[r²SCAN] Co4AsP3SeS3 (space group R3, #146): unit cell volume (hexagonal axes) = 498.1 Å³, number of atoms in the cell = 36
[GGA-PBEsol] ordered RbSn0.5Ge0.5I3 (space group P4/mmm, #123): unit cell volume (10 atoms) = 431.4 Å³
[r2SCAN+rVV10] La5P4S (space group I4/mmm, #139): unit cell volume (20 atoms) = 543.4 Å³
[GGA-PBE] Zn3Mg2O5 (space group R3m, #160): unit cell volume (hexagonal axes) = 369.1 Å³, number of formula units Z = 3
[PBE+D4] zinc-blende GaAs: unit cell volume = 181.9 Å³, number of atoms in the cell = 8
[PET-OMAD-S (machine-learned potential)] rhombohedral Sb (space group R-3m, #166): unit cell volume (hexagonal axes) = 178.6 Å³, number of atoms in the cell = 6
[GGA-PBEsol] ScYAl2O6 (space group R32): unit cell volume (hexagonal axes) = 292.4 Å³, number of atoms in the cell = 30
[r2SCAN+rVV10] VCu2RbS4 (space group Ama2, #40): unit cell volume (32 atoms) = 708.5 Å³, volume per atom = 22.14 Å³
[r²SCAN] AlGaLa (space group P3m1, #156): unit cell volume = 371.8 Å³, number of formula units Z = 5
[GGA-PBEsol] CaCu5-type Ni5La: unit cell volume (6 atoms) = 82.02 Å³
[SevenNet-0 (machine-learned potential)] CdMn3Ge2 (space group P6/mmm, #191): unit cell volume = 99.25 Å³, number of atoms in the cell = 6, volume per atom = 16.54 Å³
[WC] BiCu4Pd (space group F-43m, #216): unit cell volume = 344.0 Å³, number of formula units Z = 4
[PET-OMAD-S (machine-learned potential)] Mg3ZnSe2S2 (space group Cmmm): unit cell volume = 295.8 Å³, number of atoms in the cell = 16
[GGA-PBEsol] ZnCdTe2 (space group P3m1, #156): unit cell volume = 246.1 Å³, number of formula units Z = 2
[SevenNet-l3i5 (machine-learned potential)] ordered Mg0.75Zn0.25O (space group Cm, #8): unit cell volume (16 atoms) = 196.5 Å³
[PET-OMat-S (machine-learned potential)] MnMoV6 (space group P4/mmm, #123): unit cell volume (8 atoms) = 106.2 Å³, volume per atom = 13.28 Å³
[non-SCC DFTB (tight binding)] SiO2 (space group Ima2, #46): unit cell volume = 402.5 Å³, number of formula units Z = 8
[HSEsol] Ir4FeGe3 (space group P4/mmm, #123) (remark: doubtful): unit cell volume = 110.4 Å³, number of formula units Z = 1
[GFN1-xTB (tight binding)] Cu (space group I4/mmm, #139): unit cell volume (2 atoms) = 28.25 Å³
[vdW-DF-cx] CaKI3 (space group Cmcm, #63): unit cell volume (20 atoms) = 783.8 Å³
[r²SCAN] Ni3CoMn3Mg (space group R-3m, #166): unit cell volume (hexagonal axes) = 297.1 Å³, number of atoms in the cell = 24
[r²SCAN] ZnMg2O3 (space group P3m1, #156): unit cell volume (Z = 2) = 141.6 Å³, volume per atom = 11.80 Å³
[r²SCAN] CoSrTeO5 (space group C2/c, #15): unit cell volume = 434.0 Å³, number of formula units Z = 4, volume per atom = 13.56 Å³
[r²SCAN] RuTi2Si2 (space group C2/m, #12): unit cell volume (Z = 2) = 146.6 Å³
[r²SCAN] Ca2Cu3AgP4 (space group P-4m2): unit cell volume (10 atoms) = 165.9 Å³
[r²SCAN] NiNbRbS3 (space group P2_1/m, #11): unit cell volume (Z = 2) = 259.1 Å³, volume per atom = 21.59 Å³
[GGA-PBEsol] CuPt (space group C2, #5): unit cell volume (16 atoms) = 214.0 Å³, volume per atom = 13.38 Å³
[GGA-PBE] wurtzite ZnO (space group P63mc): unit cell volume (4 atoms) = 49.63 Å³
[PET-MAD-S 1.6 (machine-learned potential)] CaC2-II: unit cell volume (Z = 4) = 197.2 Å³
[r2SCAN+SOC] MoSiC2 (space group P3m1, #156): unit cell volume (4 atoms) = 46.47 Å³
[GGA-PBEsol] TaNb5P6 (space group Amm2): unit cell volume = 373.4 Å³, number of atoms in the cell = 24, volume per atom = 15.56 Å³
[HSE] LuFrTe2 (space group P6_3/mmc, #194): unit cell volume (8 atoms) = 314.3 Å³